Simulation summary

According to r2SCAN, SSb₂Ti₆ [P6̄2m, #189] has a Sb-site V_zz of 4.22 ×10²¹ V/m², an EFG asymmetry parameter η at the Sb site of 0.00, an abs(C_Q) for Sb of 55.3 MHz, a highest NQR transition frequency for Sb of 16.6 MHz, a S-site V_zz of -1.94 ×10²¹ V/m² and an EFG asymmetry parameter η at the S site of 0.00. At the r2SCAN + spin-orbit coupling level, conduction-band electrons in F₆Rb₂Th [P6̄2m, #189] shows an absolute Seebeck coefficient S(T = 900 K) at doping level N = 1e+18 cm⁻³ of -790 uV/K, an absolute Seebeck coefficient S(T = 900 K) at doping level N = 1e+19 cm⁻³ of -592 uV/K, an absolute Seebeck coefficient S(T = 900 K) at doping level N = 1e+20 cm⁻³ of -394 uV/K and an absolute Seebeck coefficient S(T = 900 K) at doping level N = 1e+21 cm⁻³ of -202 uV/K. At the r2SCAN, without spin-orbit coupling, over all directions level, tetragonal HfO₂ shows an electron effective mass m* of 0.96 mₑ. According to r2SCAN with HSE06 band edges, a substitutional niobium impurity at the zirconium site (Nb(Zr)) in Mg₄N₄Zr [P1̄, #2] (remark: further charges may be stable; Its formation energy is below zero at every Fermi level, so either the crystal takes up this defect in bulk, or a competing phase that would limit it isn't listed) has a donor level (+/0) above E_v of 2.38 eV and a donor ionization energy (+/0) of 0.03 eV. At the r2SCAN level, Ge₂W₃ [P6₃/mmc, #194] shows a theoretical density of 14.70 g/cm3, an energy relative to competing phases of 299 meV per atom, an energy of cohesion of 6.03 eV per atom and a density of states at the Fermi level of 0.36 per eV per atom. According to PBEsol, LuO₄V [P2/c, #13] has an E_f of -2.97 eV per atom. At the r2SCAN level, TiSe on ZnO(10-10) shows an interfacial energy σ of -0.99 J m-2. According to LDA, GePb₂Sn [Pmm2, #25] (remark: without LO-TO splitting) has a highest-frequency Γ mode without LO–TO splitting of 201 1/cm.